delta-U2Ti: calculated and measured properties

Density
- calculated, GGA-PBE: 15.66 g/cm³
- calculated, r2SCAN meta-GGA: 16 g/cm³
- measured: 15.22 g/cm³
- measured: 15.2 g/cm³

Lattice constant a
- calculated, r2SCAN meta-GGA: 4.75 Å
- measured: 4.817 Å (AlB2 type)
- measured: 4.834 Å (AlB2 type)

Lattice constant c
- calculated, r2SCAN meta-GGA: 2.784 Å
- measured: 2.844 Å (AlB2 type)
- measured: 2.847 Å (hexagonal)
- measured: 2.853 Å (hexagonal)